When RbZrS₂ [R3̄m] is calculated with r2SCAN+rVV10, the unit cell volume (hexagonal axes) is 280.7 Å³, the number of atoms in the cell is 12 and the volume per atom is 23.39 Å³.

We ran DFT (PBEsol) on LaScPd₅PtSi [Cm] and found that its unit cell volume is 308.6 Å³, its number of formula units Z is 2 and its volume per atom is 17.14 Å³.

When Fe₅Mo₃ [Im3̄m] is calculated with EAM (force field), the cell volume (Z = 2) is 210.0 Å³.

When PbSnAs₂ [R3m] is calculated with DFT (PBE), the volume of the unit cell (hexagonal axes, 12 atoms) is 430.9 Å³.

We ran r2SCAN+rVV10 on Ba₄Al₁₀Sn₁₃ [I4̄3m] and found that its unit cell volume (Z = 2) is 1568 Å³.

We ran DFT (PBE) on Cu3Au-type MnNi₃ and found that its unit cell volume (4 atoms) is 45.36 Å³.

When Cs₃PS₃ [R3m] is calculated with DFT (r2SCAN), the unit cell volume (hexagonal axes, 21 atoms) is 721.8 Å³ and the volume per atom is 34.37 Å³.

We ran DFT (r2SCAN) on bismuth(III) oxychloride [P4/ncc] and found that its cell volume V (60 atoms) is 1319 Å³.

When Bi2MnFeO6 [P4/mmm] is calculated with CHGNet 0.3.0 (machine-learned potential), the unit cell volume is 121.0 Å³ and the number of formula units Z is 1.

We ran DFT (r2SCAN) on MoCu2 [I4/mmm] and found that its conventional cell volume is 77.16 Å³ and its number of atoms in the cell is 6.

When In₃Bi₃SeS₇ [Cm] is calculated with DFT (PBEsol), the cell volume (Z = 2) is 749.7 Å³.

When AlB3N4 [R3m] is calculated with MACE-MPA-0 (machine-learned potential), the unit cell volume (hexagonal axes, 24 atoms) is 170.2 Å³ and the volume per atom is 7.092 Å³.